Calculated properties

| formula | symmetry | theory | net magnetic moment excluding Sm 4f moments [μB per formula unit] |
|---|---|---|---|
| SmGdO2Se | P3m1 | r²SCAN | 0.00 |